DFT results

Within r2SCAN+rVV10 shifted to the HSE06 gap, trigonal ordered MgTe₀.₅Se₀.₅ (P3m1) is found to have a refractive index at long wavelengths of 2.20, an electronic permittivity of 4.84, a refractive index at 589 nm of 2.31, a birefringence at long wavelengths of 0.028, a birefringence at 589 nm of 0.039 and an onset of direct absorption at 1 per μm of 3.15 eV.
orthorhombic K₂Co₃S₄ (Fmmm) was studied in r2SCAN shifted to the HSE06 gap, where its refractive index at long wavelengths equals 2.51, its electronic permittivity equals 6.28, its refractive index at 589 nm equals 2.79, its birefringence at long wavelengths equals 0.336, its birefringence at 589 nm equals 0.528 and its onset of direct absorption at 1 per μm equals 2.91 eV.
orthorhombic BaSb₂S₄ (Cmcm) was studied in r2SCAN+rVV10 shifted to the HSE06 gap, where its refractive index at long wavelengths equals 3.71, its electronic permittivity equals 13.7, its refractive index at 589 nm equals 4.13, its birefringence at long wavelengths equals 0.487, its birefringence at 589 nm equals 0.427 and its onset of direct absorption at 1 per μm equals 0.82 eV.
monoclinic Na₂UTiN₄ (P2/m) was studied in r2SCAN shifted to the HSE06 gap, where its refractive index at long wavelengths equals 2.73, its electronic permittivity equals 7.44, its refractive index at 589 nm equals 3.09, its birefringence at long wavelengths equals 0.777, its birefringence at 589 nm equals 1.020 and its onset of direct absorption at 1 per μm equals 2.10 eV.
orthorhombic TlSnPS₄ (Pna2₁) was studied in r2SCAN+rVV10 shifted to the HSE06 gap, where its refractive index at long wavelengths equals 2.71, its electronic permittivity equals 7.34, its refractive index at 589 nm equals 2.99, its birefringence at long wavelengths equals 0.052, its birefringence at 589 nm equals 0.056 and its onset of direct absorption at 1 per μm equals 2.51 eV.
triclinic C₂₄H₃₂CdN₄O₁₄S₂ (P1̄) was studied in r2SCAN+rVV10 shifted to the HSE06 gap, where its refractive index at long wavelengths equals 1.73, its electronic permittivity equals 2.99, its refractive index at 589 nm equals 1.77, its birefringence at long wavelengths equals 0.333, its birefringence at 589 nm equals 0.392 and its Abbe number equals 20.
orthorhombic SrZnOS (Pnma) was studied in r2SCAN shifted to the HSE06 gap, where its refractive index at long wavelengths equals 2.03, its electronic permittivity equals 4.13, its refractive index at 589 nm equals 2.10, its birefringence at long wavelengths equals 0.127, its birefringence at 589 nm equals 0.148 and its Abbe number equals 23.
orthorhombic Sr₂RuO₅ (Pnma) was studied in r2SCAN shifted to the HSE06 gap, where its refractive index at long wavelengths equals 2.66, its electronic permittivity equals 7.05, its refractive index at 589 nm equals 1.87, its birefringence at long wavelengths equals 0.241, its birefringence at 589 nm equals 1.123 and its onset of direct absorption at 1 per μm equals 1.54 eV.
monoclinic Cs₂Ce₂NpS₆ (C2/m) was studied in r2SCAN+rVV10 shifted to the HSE06 gap, where its refractive index at long wavelengths equals 2.07, its electronic permittivity equals 4.28, its refractive index at 589 nm equals 2.29, its birefringence at long wavelengths equals 0.225, its birefringence at 589 nm equals 0.467 and its onset of direct absorption at 1 per μm equals 2.40 eV.
Within r2SCAN+rVV10 shifted to the HSE06 gap, monoclinic Al(NH₃)₂I₃ (C2/m) is found to have a refractive index at long wavelengths of 1.95, an electronic permittivity of 3.80, a refractive index at 589 nm of 2.01, a birefringence at long wavelengths of 0.190, a birefringence at 589 nm of 0.219 and a Abbe number of 22.
Within r2SCAN shifted to the HSE06 gap, Ca4As2S (I-42d) is found to have a refractive index at long wavelengths of 2.67, an electronic permittivity of 7.13, a refractive index at 589 nm of 3.03, a birefringence at long wavelengths of 0.046, a birefringence at 589 nm of 0.089 and an onset of direct absorption at 1 per μm of 2.50 eV.
monoclinic Li₂TcF₇ (C2/c) was studied in r2SCAN shifted to the HSE06 gap, where its refractive index at long wavelengths equals 1.59, its electronic permittivity equals 2.52, its refractive index at 589 nm equals 1.61, its birefringence at long wavelengths equals 0.068, its birefringence at 589 nm equals 0.072 and its Abbe number equals 38.